First-principles data

We ran PET-OMat-S (machine-learned potential) on monoclinic SSe3V4 in Pm, #6 and found that its unit cell volume is 123.8 Å³, its number of atoms in the cell is 8 and its volume per atom is 15.47 Å³.
When In4NAs2P in P3m1 is calculated with DFT (LDA), the conventional cell volume (Z = 1) is 188.9 Å³.
When tetragonal MgTe3Zn2 in I-4m2, #119 is calculated with vdW-DF-C09, the unit cell volume is 368.9 Å³ and the number of atoms in the cell is 12.
When Mg3Ni4O8 in R-3m is calculated with r2SCAN+U, the unit cell volume (hexagonal axes) is 431.6 Å³ and the number of atoms in the cell is 45.
We ran PET-OMat-S+D3(BJ) (machine-learned potential) on InTe in P63/mmc and found that its volume of the conventional unit cell (Z = 4) is 283.7 Å³.
We ran DFT (LDA) on orthorhombic CSi in Cmmm, #65 and found that its unit-cell volume (Z = 4) is 113.9 Å³ and its volume per atom is 14.23 Å³.
When orthorhombic CoFe4Ni in Amm2, #38 is calculated with DFT-PBE, the cell volume V is 139.3 Å³ and the number of formula units Z is 2.
We ran DFT-r2SCAN on orthorhombic AuMg3Pd4 in Pmmm, #47 and found that its volume of the unit cell (Z = 1) is 126.2 Å³.
When Ag2BaSnS4 in C2/m is calculated with PET-OMat-S (machine-learned potential), the unit-cell volume is 389.4 Å³ and the number of formula units Z is 2.
We ran DFT-PBEsol on monoclinic Fe2NaS4Tl in Cm, #8 (remark: not the ground state; doubtful) and found that its volume of the unit cell is 319.3 Å³, its number of formula units Z is 2 and its volume per atom is 19.95 Å³.
We ran HSEsol on LaTiSbO6 in P-1 and found that its unit cell volume (Z = 4) is 477.0 Å³ and its volume per atom is 13.25 Å³.
We ran rSCAN on orthorhombic As2In7N2P3 in Imm2, #44 and found that its unit cell volume is 645.9 Å³, its number of formula units Z is 2 and its volume per atom is 23.07 Å³.
When monoclinic Al4CoPt2 in C2/m, #12 is calculated with SevenNet-0 (machine-learned potential), the volume of the conventional unit cell (Z = 2) is 214.1 Å³.
We ran SevenNet-l3i5 (machine-learned potential) on hexagonal Ge2Pd6Si in P-62c, #190 and found that its volume of the conventional unit cell is 273.9 Å³ and its number of atoms in the cell is 18.
When hexagonal GaInSe2 in P-6m2, #187 is calculated with PET-OMat-S+D3(BJ) (machine-learned potential), the cell volume (8 atoms) is 214.3 Å³.
When zinc-blende InSb is calculated with DFT-PBE, the cell volume V is 292.2 Å³ and the number of atoms in the cell is 8.
We ran BEEF-vdW on tetragonal B2HfPt2 in I4/mmm, #139 and found that its volume of the conventional unit cell (10 atoms) is 127.4 Å³.
We ran DFT-PBEsol on triclinic Cd3HgO6Zn2 in P1, #1 and found that its volume of the unit cell (Z = 1) is 176.0 Å³.
When rock-salt HNa is calculated with RPBE, the unit-cell volume (8 atoms) is 119.4 Å³ and the volume per atom is 14.92 Å³.
When LiHg3 in P63/mmc is calculated with DFT-r2SCAN, the unit cell volume (Z = 2) is 171.8 Å³ and the volume per atom is 21.48 Å³.
When tetragonal CoFe2Ge in P4/mmm, #123 is calculated with DFT-r2SCAN (remark: doubtful), the unit cell volume (Z = 1) is 48.95 Å³.
We ran LAK on Cu3Au-type GePt3 and found that its cell volume V (4 atoms) is 63.44 Å³.
When monoclinic Ag2Al2O3S in C2, #5 is calculated with DFT-HSE06, the cell volume V (Z = 2) is 235.7 Å³ and the volume per atom is 14.73 Å³.
When cubic C3Sc4 in I-43d, #220 is calculated with DFT-r2SCAN, the cell volume V (Z = 4) is 375.9 Å³.